Computed values

When pyrite-type OsS2 (Pa-3) is calculated with r2SCAN, corrected for spin-orbit coupling, the formation enthalpy is -0.5 eV per atom. Experiment gives it a formation enthalpy of -147 kJ/mol.
We ran r2SCAN+rVV10 with HSE06 band edges on Br on Se's site in TeSe5 (C2) (site 4c at 0.11 0.61 0.34, in the growth that favours it most) and found that its E_f(q = +1, EF = E_VBM) is 0.94 eV, its E_f(q = 0, EF = E_VBM) is 1.66 eV and its E_f(q = -1, EF = E_VBM) is 2.50 eV.
We ran r2SCAN+rVV10 on In3SnS6 (P21/m) and found that its plasma frequency ωp is 1.80 eV, its √⟨v_F²⟩ is 5.51 ×10⁵ m/s, its interconnect figure of merit ρλ is 84.6 ×10⁻¹⁶ Ω m², its min. plasma freq. is 0.82 eV, its ωp,max is 2.82 eV and its product of resistivity and electron mean free path along the most favourable axis is 34.6 ×10⁻¹⁶ Ω m².
We ran r2SCAN+rVV10 on triclinic CuAsO2 (P-1) and found that its in-plane me* is 1.0 m_e, its density of states effective mass for electrons is 1.4 m_e, its 300 K effective density of conduction-band states NC is 3.9e+19 cm⁻³, its spacing of the two lowest CBs is 0.96 eV, its mh* is 1.2 m_e and its in-plane hole effective mass is 0.83 m_e.
When trigonal Ti5Mn4 (P-31m) is calculated with r²SCAN, the maximum atomic magnetic moment μ_max is 2.84 μ_B, the saturation magnetisation μ_0M_s is 0.34 T and the magnitude of the spin polarisation of the Fermi-level density of states is 56 %.
We ran r²SCAN on orthorhombic KTb2CuS4 (Cmcm) and found that its electron Fröhlich coupling constant is 1.87, its polaronic binding energy of a conduction electron is 61 meV, its effective mass of the electron polaron is 1.0 m_e, its Fröhlich coupling constant α for holes is 2.08, its E_bind of the hole polaron is 69 meV and its effective mass of the hole polaron is 1.4 m_e.
We ran r2SCAN+rVV10 with HSE06 band edges on a Re-on-Mo substitution (ReMo) in hexagonal W2MoSe2S4 (P-6m2) (at the chemical potential limit most favorable to the defect) and found that its E_f(q = +1, EF = E_VBM) is -0.42 eV and its E_f(q = 0, EF = E_VBM) is 0.99 eV.
We ran r2SCAN+U on triclinic NiSeO2 (P1) and found that its conduction-band effective mass at 7° from [101] is 3.7 m_e, its electron effective mass at 21° from the normal to the ac plane is 6.7 m_e and its conduction-band effective mass at 28° from [10−1] is 15 m_e.
We ran r²SCAN on fcc lanthanum metal(311) surface and found that its E_surf is 0.8 J/m^2.
When MoRh2Ir (Amm2) is calculated with r²SCAN, the closest Mo–Ir contact distance is 2.69 Å, the closest Mo–Rh contact distance is 2.69 Å, the closest Rh–Ir contact distance is 2.69 Å and the first-neighbor distance r(Rh–Rh) is 2.69 Å.
We ran r²SCAN on monoclinic Sc7C5 (C2/m) and found that its volume is 14 Å³ per atom.
When rhombohedral CaAl2Sb2O7 (R32) is calculated with r²SCAN, the first moment of the normalized calcium partial phonon density of states is 186 cm-1, the first moment of the normalized aluminum partial phonon density of states is 481 cm-1, the first moment of the normalized antimony partial phonon density of states is 167 cm-1 and the first moment of the normalized oxygen partial phonon density of states is 450 cm-1.
When rhombohedral Cu7In6TiO14 (R-3) is calculated with r²SCAN, the density is 6.20 g/cc, the E_hull (compound itself excluded from the hull) is 80 meV per atom, the cohesive energy per atom is 4.51 eV per atom and the D(EF) is 0.15 per eV per atom.
We ran r²SCAN on tetragonal Fe6CoGe (P4/mmm) and found that its imaginary part of the interband dielectric function at 0.5 eV is 49, its imaginary part of the interband dielectric function at 0.75 eV is 42, its imaginary part of the interband dielectric function at 1 eV is 38, its imaginary part of the interband dielectric function at 1.25 eV is 33, its imaginary part of the interband dielectric function at 1.5 eV is 26 and its imaginary part of the interband dielectric function at 2 eV is 20.
We ran vdW-DF2 on cubic MnFe15 (Pm-3m) and found that its net spin moment is 2.1 μ_B/atom.
We ran r2SCAN+U on monoclinic Fe2VO3(PO4) (Cm) and found that its hole effective mass along the b axis is 3.7 m_e, its hole effective mass at 2° from the a axis is 5.3 m_e and its hole effective mass at 2° from the normal to the ab plane is 36 m_e.
We ran r2SCAN + spin-orbit coupling on electrons in MgInAlF6 (P312) and found that its maximum S²σ/τ at room temperature is 13 ×10¹⁰ W/(m K² s), its maximum S²σ/τ at 600 K is 33 ×10¹⁰ W/(m K² s) and its maximum S²σ/τ at 900 K is 49 ×10¹⁰ W/(m K² s).
We ran r2SCAN with HSE06 band edges on O vacancy in Ca5(BO3)3F (Cm) (site 4b at 0.43 0.23 0.24, in the growth that favours it most) (remark: further charges may be stable) and found that its formation energy for EF in the middle of the band gap is 1.28 eV.
We ran LDA on monoclinic Al2STe2 (C2/m) and found that its directional harmonic mean hole mass ⟨1/mh*⟩⁻¹ is 0.515 m_e.
When CN6O (Pnma) (at 2 GPa) is calculated with MACE-MPA-0+D3(BJ) (machine-learned potential), the lowest optical-branch frequency at the BZ center (negative for an imaginary mode) is 34.72 cm-1.
When a vacancy on the W sublattice (VW) in monoclinic ScWN3 (P21/m) is calculated with r2SCAN with HSE06 band edges (remark: further charges may be stable), the transition level (2+/0) above Ev is 1.27 eV, the transition level (2+/0) below Ec is 1.31 eV and the acceptor level (0/1−) above Ev is 2.06 eV.
When AgCaAsS4 (I-4) is calculated with BEEF-vdW (remark: without LO-TO splitting), the ω_max(Γ) is 379 cm-1.
When CaHf4Pd5 (P4/mmm) is calculated with r²SCAN, the hyperbolic bandwidth is 0.00 eV and the average interband contribution to Im(ε) in the 800–2500 nm range is 36.
When triclinic Nb4CoRh5 (P-1) is calculated with r²SCAN, the formation enthalpy is -0.4 eV per atom.